First-principles data

When KAg<sub>2</sub>PTe<sub>4</sub> (I-42m) is calculated with HSE06, the energy of formation is -0.29 eV/atom.
We ran r²SCAN on AgMgPt<sub>2</sub>O<sub>6</sub> (Cmmm) and found that its nearest neighbours (Pt–O) is 2.01 Å, its nearest neighbours (Ag–O) is 2.06 Å and its nearest neighbours (Mg–O) is 2.20 Å.